Sc3P2S in P-3m1 was studied in DFT-r2SCAN, where its field gradient Vzz (P) equals 0.30 ×10²¹ V/m², its field gradient's asymmetry (P) equals 0.00, its field gradient Vzz (S) equals -0.55 ×10²¹ V/m², its field gradient's asymmetry (S) equals 0.00, its quadrupole coupling size (S) equals 0.922 MHz and its highest NQR line (S) equals 0.461 MHz.
Pt6Cu2In in P42/mnm was studied in DFT-r2SCAN, where its field gradient Vzz (Cu) equals -1.50 ×10²¹ V/m², its field gradient's asymmetry (Cu) equals 0.12, its quadrupole coupling size (Cu) equals 8.00 MHz, its highest NQR line (Cu) equals 4.01 MHz, its field gradient Vzz (In) equals -6.74 ×10²¹ V/m² and its field gradient's asymmetry (In) equals 0.05.
Within DFT-r2SCAN, Mg3ZrZn4 in P4/mmm is found to have a field gradient Vzz (Zr) of -2.95 ×10²¹ V/m², a field gradient's asymmetry (Zr) of 0.00, a quadrupole coupling size (Zr) of 12.5 MHz, a highest NQR line (Zr) of 3.76 MHz, a field gradient Vzz (Zn) of -2.07 ×10²¹ V/m² and a field gradient's asymmetry (Zn) of 0.92.
Within DFT-r2SCAN, MnCoAl2 in I4/mmm is found to have a field gradient Vzz (Mn) of 3.10 ×10²¹ V/m², a field gradient's asymmetry (Mn) of 0.00, a quadrupole coupling size (Mn) of 24.7 MHz, a highest NQR line (Mn) of 7.42 MHz, a field gradient Vzz (Co) of 7.00 ×10²¹ V/m² and a field gradient's asymmetry (Co) of 0.00.
Within DFT-r2SCAN, Gd2C3 in I-43d is found to have a field gradient Vzz (Gd) of -11.8 ×10²¹ V/m², a field gradient's asymmetry (Gd) of 0.00, a quadrupole coupling size (Gd) of 363 MHz, a highest NQR line (Gd) of 182 MHz, a field gradient Vzz (C) of -4.32 ×10²¹ V/m² and a field gradient's asymmetry (C) of 0.32.
Rb4U5O16Cl2 in P21/c was studied in DFT-r2SCAN, where its field gradient Vzz (Cl) equals 4.92 ×10²¹ V/m², its field gradient's asymmetry (Cl) equals 0.23, its quadrupole coupling size (Cl) equals 9.71 MHz and its highest NQR line (Cl) equals 4.90 MHz.
C10H10ClN3O2S in P-1 was studied in r²SCAN+rVV10, where its field gradient Vzz (S) equals -22.7 ×10²¹ V/m², its field gradient's asymmetry (S) equals 0.83, its quadrupole coupling size (S) equals 38.0 MHz, its highest NQR line (S) equals 21.1 MHz, its field gradient Vzz (Cl) equals 34.5 ×10²¹ V/m² and its field gradient's asymmetry (Cl) equals 0.03.
RbMnPaS3 in Cmcm was studied in r²SCAN+rVV10, where its field gradient Vzz (Rb) equals 2.31 ×10²¹ V/m², its field gradient's asymmetry (Rb) equals 0.28, its quadrupole coupling size (Rb) equals 7.44 MHz, its highest NQR line (Rb) equals 3.77 MHz, its field gradient Vzz (Mn) equals -5.76 ×10²¹ V/m² and its field gradient's asymmetry (Mn) equals 0.81.
Cs2HfIBr5 in I4mm was studied in r²SCAN+rVV10, where its field gradient Vzz (Cs) equals -1.69 ×10²¹ V/m², its field gradient's asymmetry (Cs) equals 0.09, its quadrupole coupling size (Cs) equals 0.141 MHz, its highest NQR line (Cs) equals 0.030 MHz, its field gradient Vzz (Hf) equals 4.49 ×10²¹ V/m² and its field gradient's asymmetry (Hf) equals 0.00.
Within r²SCAN+rVV10, C11H15N5OS2 in P-1 is found to have a field gradient Vzz (O) of -17.8 ×10²¹ V/m², a field gradient's asymmetry (O) of 0.34, a quadrupole coupling size (O) of 11.0 MHz and a highest NQR line (O) of 3.24 MHz.
Ti3NiZn2 in P4mm was studied in DFT-r2SCAN, where its field gradient Vzz (Ni) equals -0.70 ×10²¹ V/m², its field gradient's asymmetry (Ni) equals 0.00, its quadrupole coupling size (Ni) equals 2.72 MHz and its highest NQR line (Ni) equals 1.36 MHz.
Within DFT-r2SCAN, La2Ag2O2TeS in P4mm is found to have a field gradient Vzz (Ag) of 1.78 ×10²¹ V/m², a field gradient's asymmetry (Ag) of 0.54, a field gradient Vzz (O) of -0.53 ×10²¹ V/m², a field gradient's asymmetry (O) of 0.01, a quadrupole coupling size (O) of 0.327 MHz and a highest NQR line (O) of 0.098 MHz.
Within DFT-r2SCAN, CoRh2 in P-3m1 is found to have a field gradient Vzz (Co) of -3.00 ×10²¹ V/m², a field gradient's asymmetry (Co) of 0.00, a quadrupole coupling size (Co) of 30.4 MHz and a highest NQR line (Co) of 6.52 MHz.
Hf3Co2Zn3 in P-62m was studied in DFT-r2SCAN, where its field gradient Vzz (Hf) equals 21.5 ×10²¹ V/m², its field gradient's asymmetry (Hf) equals 0.40, its quadrupole coupling size (Hf) equals 1755 MHz, its highest NQR line (Hf) equals 370 MHz, its field gradient Vzz (Co) equals 6.42 ×10²¹ V/m² and its field gradient's asymmetry (Co) equals 0.00.
Within DFT-r2SCAN, Co3CrSe4 in P-43m is found to have a field gradient Vzz (Co) of -5.66 ×10²¹ V/m², a field gradient's asymmetry (Co) of 0.63, a quadrupole coupling size (Co) of 57.5 MHz, a highest NQR line (Co) of 11.8 MHz, a field gradient Vzz (Cr) of 1.62 ×10²¹ V/m² and a field gradient's asymmetry (Cr) of 0.17.
Within DFT-r2SCAN, Nb4CoP in P4/mcc is found to have a field gradient Vzz (Nb) of 4.09 ×10²¹ V/m², a field gradient's asymmetry (Nb) of 0.71, a quadrupole coupling size (Nb) of 31.6 MHz, a highest NQR line (Nb) of 5.05 MHz, a field gradient Vzz (Co) of 1.39 ×10²¹ V/m² and a field gradient's asymmetry (Co) of 0.00.